NaAg2CuCl6 (P1) by r²SCAN+U → ΔE_hull 36 meV atom⁻¹, crystal density 3.71 g/cm³
C8H16N6NiO4 (P21/c) by r²SCAN+rVV10 → ΔE_hull 186 meV atom⁻¹, cohesive energy of the solid 4.45 eV per atom, crystal density 1.79 g/cm³
AgHgSF (Pmma) by r²SCAN → ΔE_hull 50 meV atom⁻¹, cohesive energy of the solid 2.50 eV per atom, crystal density 6.88 g/cm³, ΔE_f with SOC -0.709 eV per atom
Eu2FeVO6 (P2_1/c) by r²SCAN+U (remark: One compound that might be among its lowest competing phases, EuFe5O7 (structure by analogy, space group Cmcm, with 26 atoms in its primitive cell), went uncalculated, so the energy above the hull may be too low) → ΔE_hull 0.0 meV atom⁻¹